Simulation summary

HSE06 gives Ni7As2Te (space group I4/mmm) a theoretical E_gap of 0.00 eV. r²SCAN gives tetragonal SrGa2Al2 (space group #139) a ΔEf of -0.37 eV atom⁻¹. PBEsol gives cubic Ba2AlTaO6 (space group #225) (uniaxial strain ∥ [001]: +1.5%) a lowest optical phonon frequency at Γ (imaginary shown as negative) of 131.2 cm⁻¹, an orientation-averaged phonon thermal conductivity at 300 K of 8.105 W m-1 K-1, a basal-plane (⊥ c) lattice thermal conductivity at T = 300 K of 8.304 W m-1 K-1, a lattice contribution to the c-axis thermal conductivity at 300 K of 7.708 W m-1 K-1 and an average lattice thermal conductivity of the isotopically pure crystal at 300 K of 8.133 W m-1 K-1. r2SCAN with HSE06 band edges predicts that a zirconium self-interstitial (Zr_i) in orthorhombic NaRhZrO4 (space group #74) (remark: further charges may be stable) has a zero-phonon line for hole capture in charge state +2 of 1.62 eV and a classical activation energy for non-radiative capture of a hole by the defect with charge +2 of 0.05 eV. r2SCAN + spin-orbit coupling gives orthorhombic ZrSnS3 (space group #62) (remark: The undoped crystal's own electrons and holes change the coefficient by 10 μV/K or more up to 10¹⁸ per cm³ at 900 K, and the second set's often at heavier doping and lower temperature too. Those values hang on the gap, and on giving electrons and holes the same relaxation time. r2SCAN usually makes a gap too narrow. HSE06 gives these bands a gap of 1.52 eV) an undoped a-axis Seebeck coefficient at 600 K of 932 μV K⁻¹, an undoped a-axis Seebeck coefficient at 900 K of 571 μV K⁻¹, a Sb (undoped, 600 K) of -541 μV K⁻¹, a Sb (undoped, 900 K) of -395 μV K⁻¹, an intrinsic Seebeck coefficient along the c axis at 600 K of 732 μV K⁻¹ and an intrinsic Seebeck coefficient along the c axis at 900 K of 521 μV K⁻¹. r2SCAN + spin-orbit coupling predicts that electrons in LaMgAuP2 (space group P3m1) (remark: The undoped crystal's own electrons and holes change the coefficient by 10 μV/K or more up to 10¹⁸ per cm³ at 600 K and up to 10¹⁹ at 900 K, and the second set's often at heavier doping and lower temperature too. Those values hang on the gap, and on giving electrons and holes the same relaxation time. r2SCAN usually makes a gap too narrow. HSE06 gives these bands a gap of 0.81 eV) has a S (900 K, doping 1e+18 cm⁻³) of -50 μV K⁻¹, a S (900 K, doping 1e+19 cm⁻³) of -348 μV K⁻¹, a S (900 K, doping 1e+20 cm⁻³) of -296 μV K⁻¹ and a S (900 K, doping 1e+21 cm⁻³) of -129 μV K⁻¹. PBEsol gives tetragonal LaFe4Al8 (space group #139) an electrical resistivity along the a axis at 300 K of 44 μΩ cm, a 300 K resistivity in the b direction of 56 μΩ cm and a c-axis resistivity at 300 K of 77 μΩ cm. HSE06 predicts that WPdNi2Ge2 (space group P4mm) has a second-order elastic constant C33 of 314.7 GPa, a second-order elastic constant C44 of 62.72 GPa, a Poisson's ratio from the Hill-averaged bulk and shear moduli of 0.357, a longitudinal wave velocity of the polycrystalline aggregate of 5.070 km/s, an isotropic aggregate VS of 2.393 km/s and an elastic-constant Debye temperature TD of 337.0 K. r²SCAN predicts that tetragonal ZrTi2PdN (space group #123) has a reflectance dip wavelength of 590 nm and a reflectivity at the bottom of the spectral dip of 46 %. r2SCAN+rVV10 predicts that KCu2InCl8 (space group P-1) has a shortest Cu–Cl bond length of 2.27 Å, a shortest In–Cl bond length of 2.49 Å and a shortest K–Cl bond length of 3.13 Å. r²SCAN predicts that monoclinic Fe2RhAl4 (space group #10) has a maximum sphere-projected spin moment of 2.08 μ_B. r²SCAN predicts that CdAl4As4S (space group R3m) has a compression modulus of 73 GPa. r²SCAN gives trigonal Zn3O (space group #156) a ΔEf of -0.64 eV atom⁻¹. r2SCAN+rVV10 predicts that orthorhombic Zr(SO4)2·4H2O (space group #70) has an electron band mass of 6.90 m0. HSE06 predicts that monoclinic GdCrOS2 (space group #12) has a theoretical smallest valence-to-conduction band separation at the same k-point of 1.95 eV. SevenNet-l3i5 (machine-learned potential) gives monoclinic La2ScGaO6 (space group #12) (remark: without LO-TO splitting) a highest phonon wavenumber at q = 0 (without LO–TO splitting) of 678 cm⁻¹. LDA+U predicts that tetragonal LaNd2SnO (space group #123) has an electronic density of states near the Fermi level (within about 0.2 eV) of 0.894 states/eV per atom, an electron spin polarization in an energy window around EF of 20.70 % and a highest spin moment of any atom of 2.998 μ_B. r²SCAN gives rhombohedral Sr3Rh2O6 (space group #167) a mean net atomic charge of Sr from Bader analysis of 1.59 e, a mean net atomic charge of Rh from Bader analysis of 1.18 e and a mean net atomic charge of O from Bader analysis of -1.19 e. r2SCAN+rVV10 predicts that the interface between Pd(111) and Sr-terminated SrZrO3(101) (orthorhombic perovskite type) (remark: this method failed a lab check: a work of adhesion's change between two substrates) has a W_sep of 1.13 J/m^2, an interfacial work of adhesion (bounded above by 2γ of the metal) of 1.13 J/m^2 and a Young–Dupré contact angle of 114 degrees. r²SCAN gives monoclinic Cu3AsSe2S2 (space group #5) a number of electrons in occupied 3d states per Cu atom of 9.7, a DOS-weighted average of E − EF over occupied Cu 3d states of -2.41 eV, a number of electrons in occupied 4s states per As atom of 1.6, a DOS-weighted average of E − EF over occupied As 4s states of -12.72 eV, a number of electrons in occupied 4p states per As atom of 2.8 and a number of electrons in occupied 4p states per Se atom of 4.6. r²SCAN gives TbAgAs2 (space group Pnma) a bare Drude plasma energy of 2.47 eV, a lowest unscreened intraband plasma energy over electric-field directions of 0.77 eV, a lowest-energy plasmon of 15.24 eV, a solar absorptivity of the opaque material of 51 %, a fraction of daylight transmitted by a 10-nm-thick film of 22 % and a spectral width of the hyperbolic regime of 0.00 eV. r²SCAN predicts that hexagonal LaMg2Ni3 (space group #191) has an average Bader volume per La atom of 23.2 Å³, an average Bader volume per Mg atom of 7.5 Å³ and an average Bader volume per Ni atom of 23.1 Å³. PET-OMat-S (machine-learned potential) predicts that tetragonal U2CuNiP4 (space group #115) (superlattice with 1/1 periodicity) has a Hill shear modulus of 73.64 GPa, an E_VRH of 185.6 GPa, a frequency of the highest optical mode at Γ in the computed cell of 353.6 cm⁻¹, a Poisson's ratio from the Hill-averaged bulk and shear moduli of 0.261, a longitudinal wave velocity of the polycrystalline aggregate of 4.950 km/s and an isotropic aggregate VS of 2.817 km/s. MACE-MPA-0 (machine-learned potential) predicts that YZn2GaAl (space group Imm2) has a compression modulus of 80 GPa.